First-principles data

- TaY₂GeC₂ (P6₃/mmc): r²SCAN cell volume V (Z = 2) 197.5 Å³
- InAuSr (Pnma): SevenNet-l3i5 (machine-learned potential) cell volume V 326.6 Å³, number of formula units Z 4
- AlGaP₂ (R3m): HSE volume of the conventional unit cell (hexagonal axes, 24 atoms) 491.2 Å³
- NiBe₃Mg₃O₈ (C2/m): GGA-PBEsol unit cell volume (Z = 2) 246.0 Å³
- Cu₂SrGeSb₂ (P3̄m1): r²SCAN+SOC unit cell volume (6 atoms) 136.1 Å³, volume per atom 22.68 Å³
- Au₂Y (I4/mmm): vdW-DF-cx unit-cell volume (Z = 2) 121.9 Å³, volume per atom 20.32 Å³
- PtPd₅Fe₂ (I4/mmm): HSE conventional cell volume 232.2 Å³, number of formula units Z 2, volume per atom 14.51 Å³
- C₇H₅F₂NO (P2₁): r²SCAN+D3(BJ)-ATM cell volume 316.0 Å³, number of atoms in the cell 32
- VPt2Si3 (Pmc21): PET-OMAD-S (machine-learned potential) unit cell volume 169.0 Å³, number of formula units Z 2
- Hg₃Mg₂SSe₄ (R3m): BEEF-vdW conventional cell volume (hexagonal axes) 871.2 Å³, number of atoms in the cell 30, volume per atom 29.04 Å³
- FeNaS₂ (P4₁2₁2): r²SCAN volume of the conventional unit cell (Z = 4) 359.7 Å³
- 6H-aluminum nitride: r²SCAN unit cell volume (Z = 6) 125.2 Å³
- Hf₃GeSn₂ (P3m1): MACE-MPA-0 (machine-learned potential) unit cell volume (12 atoms) 336.5 Å³
- Hg₄STe₃ (Cm): GGA-PBEsol (remark: doubtful: two programs disagree under PBEsol) volume of the unit cell 512.3 Å³, number of atoms in the cell 16, volume per atom 32.02 Å³
- TaNiO₄ (I4₁md): GGA-PBEsol cell volume V (24 atoms) 251.1 Å³
- InGaO3 (R-3): r²SCAN cell volume (hexagonal axes, Z = 6) 333.9 Å³
- Fe₃Ge (Pm3̄n): r²SCAN cell volume (Z = 2) 98.84 Å³
- α-lead(II) oxide (P4/nmm): PBE+D3(BJ) volume of the conventional unit cell (Z = 2) 80.90 Å³
- WCdMg₃O₆ (R3m): PET-OMat-S (machine-learned potential) unit cell volume (hexagonal axes) 439.7 Å³, number of atoms in the cell 33, volume per atom 13.32 Å³
- NiTi₆As₂ (P6̄2m): SCAN+rVV10 volume of the unit cell (Z = 1) 138.3 Å³, volume per atom 15.37 Å³
- TaTiHf₂N₄ (P2/m): GGA-PBE cell volume V 87.62 Å³, number of atoms in the cell 8
- Ti₃AlNaO₈ (Cm): r²SCAN unit cell volume (26 atoms) 279.2 Å³
- Cd₂SSe (P4̄m2): AM05 volume of the conventional unit cell (4 atoms) 106.4 Å³
- Mg₄SeTe₃ (I4̄2m): GGA-PBEsol volume of the conventional unit cell (16 atoms) 501.8 Å³
- Zn₂GaFe₃ (P6/mmm): BEEF-vdW (remark: not the ground state) unit-cell volume 93.39 Å³, number of atoms in the cell 6
- orthorhombic iron diselenide: AM05 (remark: doubtful) unit cell volume (6 atoms) 95.05 Å³
- K2SnSi3As6 (C2/c): r²SCAN unit cell volume 2577 Å³, number of formula units Z 8
- KCdSn3 (I4mm): r²SCAN unit-cell volume (Z = 2) 308.0 Å³, volume per atom 30.80 Å³
- tungsten triselenide (P6/mmm): PET-OMAD-S (machine-learned potential) unit cell volume 377.4 Å³, number of formula units Z 3
- CsCl-type CuGd: GGA-PBEsol cell volume V 40.90 Å³, number of formula units Z 1
- MoNaOCl₅ (P1): r²SCAN+rVV10 cell volume V 195.0 Å³, number of atoms in the cell 8, volume per atom 24.38 Å³
- Sn₃Hf₅ (P6₃/mcm): r²SCAN volume of the conventional unit cell 349.1 Å³, number of formula units Z 2, volume per atom 21.82 Å³